DFT results

Rb3BP2 [C2/c] by r²SCAN -> unit cell volume (Z = 4) 782.9 Å³, volume per atom 32.62 Å³
Ba2HgO3 [C2/c] by PBE -> unit cell volume 965.0 Å³, number of atoms in the cell 48
Hf4MoCN4 [I4mm] by MACE-MPA-0 (machine-learned potential) -> unit cell volume 231.1 Å³, number of atoms in the cell 20
Ga8P4As3Sb [P3m1] by PBEsol -> unit cell volume 352.7 Å³, number of formula units Z 1
ZnIn [P63/mmc] by rSCAN -> unit cell volume (Z = 2) 84.36 Å³
CaZn2N2 [P-3m1] by r²SCAN -> unit cell volume 61.25 Å³, number of formula units Z 1
Fe13Pt3 [Amm2] by r²SCAN -> unit cell volume 404.8 Å³, number of atoms in the cell 32
B3AlNAs3 [P3m1] by LDA -> unit cell volume (Z = 1) 105.5 Å³
VSi2 [Cmcm] by r²SCAN -> unit cell volume (12 atoms) 153.6 Å³
Cr2Ru [Fd-3m] by N12 -> unit cell volume 286.2 Å³, number of formula units Z 8
NbMo2N3 [P-6m2] by PET-OMat-S (machine-learned potential) -> unit cell volume 124.8 Å³, number of atoms in the cell 12
PbCuS2 [P4/mmm] by PBEsol -> unit cell volume (Z = 1) 78.99 Å³, volume per atom 19.75 Å³
Mg4Ag3AuSb4 [I-4c2] by r2SCAN+rVV10 -> unit cell volume 1058 Å³, number of atoms in the cell 48, volume per atom 22.05 Å³
GaTaO4 [Pnc2] by r²SCAN -> unit cell volume 127.6 Å³, number of atoms in the cell 12
Li3Sb [P4/mmm] by r²SCAN -> unit cell volume (Z = 1) 74.42 Å³, volume per atom 18.61 Å³
Rb3As4OBr2Cl4F7 [P1] by HSE06 -> unit cell volume (21 atoms) 606.9 Å³, volume per atom 28.90 Å³
Ge by PBEsol -> unit cell volume (8 atoms) 183.9 Å³, volume per atom 22.99 Å³
Y4AuC2Bi [P-6m2] by r²SCAN -> unit cell volume (Z = 1) 174.1 Å³, volume per atom 21.76 Å³
TiAu2 [I4/mmm] by MACE-MPA-0 (machine-learned potential) -> unit cell volume (6 atoms) 103.3 Å³, volume per atom 17.22 Å³
Tl2BaI4 [Cmmm] by r2SCAN+rVV10 -> unit cell volume 664.6 Å³, number of formula units Z 2, volume per atom 47.47 Å³
Li2MgZrSeS3 [Pm] by PBEsol -> unit cell volume 144.0 Å³, number of formula units Z 1
InGa3Sb2As2 [Amm2] by HSE06 -> unit cell volume 436.8 Å³, number of formula units Z 2, volume per atom 27.30 Å³
Sc4BS3 [Cmmm] by TM -> unit cell volume (Z = 2) 271.7 Å³
defect chalcopyrite HgGa2Te4 [I-4] by r²SCAN -> unit cell volume (14 atoms) 457.9 Å³